* Cs2USe3 (space group Cmcm): r2SCAN+rVV10 conventional cell volume 969.1 Å³, number of atoms in the cell 24
* LaO3Sc (space group Imma): DFT-r2SCAN unit cell volume 266.2 Å³, number of formula units Z 4, volume per atom 13.31 Å³
* SbSmTe (space group P4/nmm): r2SCAN+rVV10 cell volume V (Z = 2) 173.0 Å³
* Al4GeLi4Si3 (space group P-43m): PET-OMAD-S (machine-learned potential) volume of the conventional unit cell 206.6 Å³, number of formula units Z 1, volume per atom 17.21 Å³
* AlKLa2O10Ta2 (space group C2/c): DFT-r2SCAN unit-cell volume (Z = 4) 880.0 Å³
* Co3Mn5 (space group Cmmm): DFT-r2SCAN conventional cell volume 195.8 Å³, number of atoms in the cell 16
* CGe7 (space group P3m1): PET-OMat-S (machine-learned potential) unit cell volume 167.0 Å³, number of formula units Z 1
* TiHf2NbSi8 (space group Pmm2): MACE-MPA-0 (machine-learned potential) volume of the unit cell 184.3 Å³, number of atoms in the cell 12
* La2MgO6Si (space group R-3): MACE-MPA-0 (machine-learned potential) unit-cell volume (hexagonal axes) 339.3 Å³, number of formula units Z 3, volume per atom 11.31 Å³
* GeO4Si (space group Cmmm): SevenNet-0 (machine-learned potential) unit-cell volume (12 atoms) 106.4 Å³, volume per atom 8.865 Å³
* half-Heusler NiSbY: DFT-PBEsol cell volume (12 atoms) 246.5 Å³, volume per atom 20.54 Å³
* MgN4Sr4Zn (space group Cmmm): DFT-r2SCAN volume of the unit cell 392.3 Å³, number of atoms in the cell 20, volume per atom 19.62 Å³
* CdClCsI2 (space group Pmmm): PET-MAD-S 1.6 (machine-learned potential) unit cell volume 186.7 Å³, number of atoms in the cell 5, volume per atom 37.35 Å³
* PtSe3TeZn3 (space group P4/mmm): PET-OMat-S (machine-learned potential) conventional cell volume 160.9 Å³, number of formula units Z 1
* Ca2PdZn2 (space group C2/m): DFT-HSE06 conventional cell volume 226.5 Å³, number of atoms in the cell 10
* rock-salt CZr (space group Fm-3m): DFT-PBEsol unit cell volume 101.9 Å³, number of formula units Z 4
* C2H6Zn (space group P2_1/c): rVV10 unit cell volume (36 atoms) 345.2 Å³
* HfO9Si3Sr (space group P-6c2): DFT-r2SCAN conventional cell volume (Z = 2) 380.3 Å³
* La3RhSe2 (space group I4/mmm): DFT-r2SCAN unit-cell volume (Z = 2) 338.9 Å³
* BaBiSn2 (space group Cm): DFT-PBEsol volume of the unit cell (32 atoms) 996.5 Å³
* Gd2Pb (space group P6_3/mmc): DFT-r2SCAN unit-cell volume 175.3 Å³, number of formula units Z 2, volume per atom 29.22 Å³
* N8Re2Zn5 (space group I-4m2): DFT-r2SCAN unit cell volume 381.6 Å³, number of formula units Z 2
* As2BeSi (space group Pna2_1): r2SCAN+rVV10 cell volume (16 atoms) 301.0 Å³, volume per atom 18.81 Å³
* MoO6W (space group Pmn2_1): rVV10 cell volume V 206.0 Å³, number of formula units Z 2